First-principles data

We ran r2SCAN on ZnBe2Se3 [Cc, No. 9] and found that its highest mode slope is 9.3 cm-1/GPa, its highest mode Gruneisen parameter is 1.33, its least Gruneisen parameter of modes from 50 cm-1 is -0.4 and its bulk modulus is 74 GPa.

We ran r2SCAN on YPdIn [P-62m, No. 189] and found that its highest mode slope is 3.3 cm-1/GPa, its highest mode Gruneisen parameter is 1.84, its least Gruneisen parameter of modes from 50 cm-1 is 1.2 and its bulk modulus is 95 GPa.

When LaIrIn5 [P4/mmm, No. 123] is calculated with r2SCAN, the highest mode slope is 4.6 cm-1/GPa, the highest mode Gruneisen parameter is 2.06, the least Gruneisen parameter of modes from 50 cm-1 is 0.8 and the bulk modulus is 78 GPa.

When TlErS2 [R-3m, No. 166] is calculated with r2SCAN+rVV10, the highest mode slope is 4.8 cm-1/GPa, the highest mode Gruneisen parameter is 0.94, the least Gruneisen parameter of modes from 50 cm-1 is 0.94 and the bulk modulus is 55 GPa.

We ran r2SCAN on Zr6Pt7Al16 [Fm-3m, No. 225] and found that its highest mode slope is 3.9 cm-1/GPa, its highest mode Gruneisen parameter is 1.52, its least Gruneisen parameter of modes from 50 cm-1 is 0.9 and its bulk modulus is 158 GPa.

We ran r2SCAN+rVV10 on SiTeS [P21/c, No. 14] and found that its highest mode slope is 1.7 cm-1/GPa, its highest mode Gruneisen parameter is 0.04, its least Gruneisen parameter of modes from 50 cm-1 is -0.1 and its bulk modulus is 14 GPa.

When Mn3Ir [P63/mmc, No. 194] is calculated with r2SCAN, the highest mode slope is 2.6 cm-1/GPa, the highest mode Gruneisen parameter is 1.28, the least Gruneisen parameter of modes from 50 cm-1 is 0.1 and the bulk modulus is 134 GPa.

We ran r2SCAN+rVV10 on RbNdTe4 [P4/nbm] and found that its highest mode slope is 3.6 cm-1/GPa, its highest mode Gruneisen parameter is 0.55, its least Gruneisen parameter of modes from 50 cm-1 is 0.47 and its bulk modulus is 28 GPa.

We ran r2SCAN on Mg3Ni2Ga [Fd-3m, No. 227] and found that its highest mode slope is 5.3 cm-1/GPa, its highest mode Gruneisen parameter is 1.52, its least Gruneisen parameter of modes from 50 cm-1 is 0.9 and its bulk modulus is 87 GPa.

When SrMgB2O5 [P21/c, No. 14] is calculated with r2SCAN, the highest mode slope is 5.9 cm-1/GPa, the highest mode Gruneisen parameter is 0.32, the least Gruneisen parameter of modes from 50 cm-1 is -0.3 and the bulk modulus is 78 GPa.

We ran r2SCAN on Fe9Co7 [Pm-3m, No. 221] and found that its highest mode slope is 3.3 cm-1/GPa, its highest mode Gruneisen parameter is 2.08, its least Gruneisen parameter of modes from 50 cm-1 is 0.97 and its bulk modulus is 203 GPa.

When Cu7Ge [Fm-3m, No. 225] is calculated with r2SCAN, the highest mode slope is 3.8 cm-1/GPa, the highest mode Gruneisen parameter is 2.39, the least Gruneisen parameter of modes from 50 cm-1 is 1.7 and the bulk modulus is 155 GPa.

When Ni4B3 [C2/c] is calculated with r2SCAN, the highest mode slope is 6.1 cm-1/GPa, the highest mode Gruneisen parameter is 1.98 and the bulk modulus is 226 GPa.

We ran r2SCAN+rVV10 on AgMgGaSe3 [Cm, No. 8] and found that its highest mode slope is 9.2 cm-1/GPa, its highest mode Gruneisen parameter is 1.65, its least Gruneisen parameter of modes from 50 cm-1 is -1.5 and its bulk modulus is 56 GPa.

We ran r2SCAN+rVV10 on In4Sb3As [P-43m, No. 215] and found that its highest mode slope is 6.5 cm-1/GPa, its highest mode Gruneisen parameter is 1.63, its least Gruneisen parameter of modes from 50 cm-1 is 1.1 and its bulk modulus is 49 GPa.

When HfO2 (PbCl2 type, Pnma) is measured, the bulk modulus is 340 GPa. We ran r2SCAN on tetragonal hafnia and found that its highest mode slope is 3.0 cm-1/GPa, its highest mode Gruneisen parameter is 0.87, its least Gruneisen parameter of modes from 50 cm-1 is -1.48 and its bulk modulus is 194 GPa.